DFT results

At the HSE06 level, a pair made of a lithium atom occupying a gallium lattice site and a manganese atom occupying a gallium lattice site in GaN shows a complex binding energy ((Li_Ga-Mn_Ga)^{+} formed from Li_Ga^{0} + Mn_Ga^{+}, > 0 is attractive) of 1.25 eV, a complex binding energy ((Li_Ga-Mn_Ga)^{0} formed from Li_Ga^{-} + Mn_Ga^{+}, > 0 is attractive) of 1.42 eV, a complex binding energy ((Li_Ga-Mn_Ga)^{-} formed from Li_Ga^{-} + Mn_Ga^{0}, > 0 is attractive) of 1.03 eV, a complex binding energy ((Li_Ga-Mn_Ga)^{2-} formed from Li_Ga^{2-} + Mn_Ga^{0}, > 0 is attractive) of 0.37 eV and a complex binding energy ((Li_Ga-Mn_Ga)^{3-} formed from Li_Ga^{2-} + Mn_Ga^{-}, > 0 is attractive) of -0.95 eV.

At the PBE0 level, S on N's site next to S on N's site in BN in F-43m shows a complex binding energy ((S_N-S_N)^{2+} formed from S_N^{+} + S_N^{+}, > 0 is attractive) of -0.73 eV.

At the HSE06 level, Ca on Hf's site next to Lu on Hf's site in monoclinic HfO2 in P21/c shows a complex binding energy (EF at midgap, > 0 is attractive) of -0.38 eV and a complex binding energy (EF at the CBM, > 0 is attractive) of -0.38 eV.

At the r2SCAN level, a pair made of a chlorine atom occupying an oxygen lattice site and a magnesium atom occupying a zinc lattice site in ZnO shows a complex binding energy ((Cl_O-Mg_Zn)^{+} formed from Cl_O^{+} + Mg_Zn^{0}, > 0 is attractive) of -0.12 eV.

According to r2SCAN, Ga on Hf's site next to Si on Hf's site in HfZrO4 in Pc (an ordered alloy) (remark: the host may rearrange around Ga_Hf–Si_Hf(+2); the host may rearrange around Ga_Hf(+1)) has a complex binding energy ((Ga_Hf-Si_Hf)^{2+} formed from Ga_Hf^{+} + Si_Hf^{+}, > 0 is attractive) of 0.63 eV.

At the r2SCAN level, a vacancy of Hf next to a vacancy of O in HfSiO4 in I41/amd shows a complex binding energy ((Vac_Hf-Vac_O)^{0} formed from Vac_Hf^{2-} + Vac_O^{2+}, > 0 is attractive) of 2.94 eV.

According to HSE06, a pair made of a magnesium atom occupying a silicon lattice site and fluorine at an interstitial site in 4H-SiC has a complex binding energy (EF at the VBM, > 0 is attractive) of 1.68 eV, a complex binding energy (EF at midgap, > 0 is attractive) of 1.03 eV, a complex binding energy (EF at the CBM, > 0 is attractive) of -0.45 eV and a complex binding energy (neutral pair from neutral constituents, > 0 is attractive) of 3.42 eV.

At the HSE06 level, O on N's site next to Si on Al's site in wurtzite AlN in P63mc shows a complex binding energy ((O_N-Si_Al)^{2+} formed from O_N^{+} + Si_Al^{+}, > 0 is attractive) of -1.11 eV, a complex binding energy ((O_N-Si_Al)^{0} formed from O_N^{-} + Si_Al^{+}, > 0 is attractive) of 1.53 eV and a complex binding energy ((O_N-Si_Al)^{-} formed from O_N^{-} + Si_Al^{+} + e⁻, > 0 is attractive) of 1.56 eV.

According to HSE06, Si on Ga's site next to Sn on Ga's site in β-Ga2O3 in C2/m has a complex binding energy (Fermi level at the host's own trapped hole's level, > 0 is attractive) of -0.30 eV, a complex binding energy (EF at midgap, > 0 is attractive) of -0.30 eV, a complex binding energy (EF at the CBM, > 0 is attractive) of -0.30 eV and a complex binding energy (neutral pair from neutral constituents, > 0 is attractive) of -0.30 eV.

According to PBE0, a pair made of a fluorine atom occupying an oxygen lattice site and a tungsten atom occupying an indium lattice site in ZnGaInO4 in P2/m (alloy in an ordered configuration) (remark: F_O–W_In(+4) may not be converged; W_In(+3) may not be converged) has a complex binding energy ((F_O-W_In)^{4+} formed from F_O^{+} + W_In^{3+}, > 0 is attractive) of -0.92 eV.

According to PBE0, a pair made of a calcium vacancy defect and interstitial fluorine in alpha-CaF2 (remark: v_Ca–F_i(-3) may not be converged) has a complex binding energy ((Vac_Ca-F_i)^{3-} formed from Vac_Ca^{2-} + F_i^{-}, > 0 is attractive) of -0.78 eV.

According to r2SCAN, a pair made of a zirconium atom occupying a lanthanum lattice site and a lanthanum vacancy defect in A-type La2O3 (remark: the host may rearrange around Zr_La–v_La(-4); Zr_La–v_La(-4) may not be converged) has a complex binding energy ((Zr_La-Vac_La)^{4-} formed from Zr_La^{-} + Vac_La^{3-}, > 0 is attractive) of 0.10 eV.

According to r2SCAN, N on O's site next to a vacancy of O in θ-Al2O3 in C2/m (remark: a lower state of N_O–v_O(+2) may be missing) has a complex binding energy ((N_O-Vac_O)^{2+} formed from N_O^{0} + Vac_O^{2+}, > 0 is attractive) of 0.14 eV.

At the HSE06 level, the phosphorus–vacancy pair in Ge shows a complex binding energy ((P_Ge-Vac_Ge)^{0} formed from P_Ge^{+} + Vac_Ge^{-}, > 0 is attractive) of 0.81 eV, a complex binding energy ((P_Ge-Vac_Ge)^{-} formed from P_Ge^{+} + Vac_Ge^{2-}, > 0 is attractive) of 0.99 eV, a complex binding energy ((P_Ge-Vac_Ge)^{2-} formed from P_Ge^{+} + Vac_Ge^{3-}, > 0 is attractive) of 1.17 eV and a complex binding energy ((P_Ge-Vac_Ge)^{3-} formed from P_Ge^{+} + Vac_Ge^{4-}, > 0 is attractive) of 1.28 eV.

According to HSE06, a pair made of a hafnium atom occupying a silicon lattice site and a nitrogen vacancy defect in beta-Si3N4 has a complex binding energy (EF at the VBM, > 0 is attractive) of 1.00 eV, a complex binding energy (EF at midgap, > 0 is attractive) of 2.27 eV and a complex binding energy (neutral pair from neutral constituents, > 0 is attractive) of 2.27 eV.

At the HSE06 level, a pair made of a magnesium atom occupying a silicon lattice site and lithium at an interstitial site in α-quartz SiO2 shows a complex binding energy (EF at midgap, > 0 is attractive) of 2.75 eV.

According to HSE06, a pair made of a copper atom occupying a gallium lattice site and lithium at an interstitial site in GaAs has a complex binding energy ((Cu_Ga-Li_i)^{0} formed from Cu_Ga^{-} + Li_i^{+}, > 0 is attractive) of 0.55 eV and a complex binding energy ((Cu_Ga-Li_i)^{-} formed from Cu_Ga^{2-} + Li_i^{+}, > 0 is attractive) of 0.89 eV.

According to HSE06, a pair made of substitutional germanium and substitutional nitrogen in diamond (C) has a complex binding energy ((Ge_C-N_C)^{+} formed from Ge_C^{0} + N_C^{+}, > 0 is attractive) of 1.17 eV, a complex binding energy ((Ge_C-N_C)^{0} formed from Ge_C^{0} + N_C^{0}, > 0 is attractive) of 1.01 eV and a complex binding energy ((Ge_C-N_C)^{-} formed from Ge_C^{0} + N_C^{-}, > 0 is attractive) of 1.27 eV.

At the HSE06 level, a pair made of a phosphorus atom occupying a germanium lattice site and an oxygen vacancy defect in alpha-quartz GeO2 (remark: P_Ge–v_O(+3) has rearranged away from the named sites; P_Ge–v_O(+3) may not be converged) shows a complex binding energy (Fermi level at the host's own trapped hole's level, > 0 is attractive) of -0.97 eV.

According to r2SCAN, a pair made of a selenium atom occupying a sulfur lattice site and a tantalum atom occupying a molybdenum lattice site in 2H-MoS2 in P63/mmc has a complex binding energy ((Se_S-Ta_Mo)^{-} formed from Se_S^{0} + Ta_Mo^{-}, > 0 is attractive) of -0.06 eV.

At the HSE06 level, a pair made of an arsenic atom occupying a silicon lattice site and a carbon atom occupying a silicon lattice site in zincblende SiGe in F-43m (alloy in an ordered configuration) (remark: As_Si–C_Si(+1) can rearrange into a lower defect; C_Si(0) can rearrange into a lower defect) shows a complex binding energy (EF at the VBM, > 0 is attractive) of 0.04 eV, a complex binding energy (EF at midgap, > 0 is attractive) of 0.04 eV and a complex binding energy (EF at the CBM, > 0 is attractive) of 0.04 eV.

At the r2SCAN level, C on As's site next to Si on Al's site in zinc-blende AlAs in F-43m shows a complex binding energy ((C_As-Si_Al)^{0} formed from C_As^{-} + Si_Al^{+}, > 0 is attractive) of 0.34 eV.

At the r2SCAN level, a pair made of a fluorine atom occupying an oxygen lattice site and an oxygen vacancy defect in rutile SnO2 in P42/mnm shows a complex binding energy ((F_O-Vac_O)^{3+} formed from F_O^{+} + Vac_O^{2+}, > 0 is attractive) of -0.54 eV and a complex binding energy ((F_O-Vac_O)^{+} formed from F_O^{+} + Vac_O^{0}, > 0 is attractive) of 0.31 eV.

According to HSE06, a pair made of substitutional arsenic and substitutional tellurium in Si has a complex binding energy ((As_Si-Te_Si)^{2+} formed from As_Si^{+} + Te_Si^{+}, > 0 is attractive) of -0.22 eV and a complex binding energy ((As_Si-Te_Si)^{+} formed from As_Si^{+} + Te_Si^{0}, > 0 is attractive) of 0.72 eV.